First-principles data

Within r2SCAN meta-GGA, ordered TiTa₀.₅Nb₁.₅ in P1̄, no. 2 is found to have a stiffness coefficient c44 of 43.8 GPa, a stiffness coefficient c55 of 38.9 GPa, a stiffness coefficient c66 of 35.2 GPa, a stiffness coefficient c14 of -0.3 GPa, a stiffness coefficient c15 of -2.8 GPa and a stiffness coefficient c16 of -7.1 GPa.
Mn₄OF₈ in Cc, no. 9 was studied in r2SCAN+U, where its stiffness coefficient c46 equals -0.7 GPa.
Within r2SCAN meta-GGA, TaVMn₂Ir₂Al₂ in P4̄m2, no. 115 is found to have a stiffness coefficient c11 of 440 GPa, a stiffness coefficient c12 of 149 GPa, a stiffness coefficient c13 of 163 GPa, a stiffness coefficient c33 of 435 GPa, a stiffness coefficient c44 of 144 GPa and a stiffness coefficient c66 of 136 GPa.
Within r2SCAN meta-GGA, Sc₅MgGa₃ in P6₃/mcm, no. 193 is found to have a stiffness coefficient c11 of 146 GPa, a stiffness coefficient c12 of 60.5 GPa, a stiffness coefficient c13 of 29.3 GPa, a stiffness coefficient c33 of 147 GPa and a stiffness coefficient c44 of 56.4 GPa.